Calculated properties

TiCuBi$_2$O$_6$ (space group P2$_1$/c) | r2SCAN+U | theoretical band gap 1.6 eV
CsHF$_3$ (space group P2$_1$/c) | r2SCAN | avg. Bader charge (Cs) 0.95 e | avg. Bader charge (H) 0.73 e | avg. Bader charge (F) -0.56 e
VCuRb$_2$Cl$_6$ (space group P-3m1) | r2SCAN+U+rVV10 | opposite-spin valence band edge below the VBM 0.11 eV | width of the fully spin-polarized energy window above the CBM 1.47 eV
Ag$_3$KCs$_2$As$_2$ (space group R-3m) | r2SCAN+rVV10 | electron effective mass 0.45 mₑ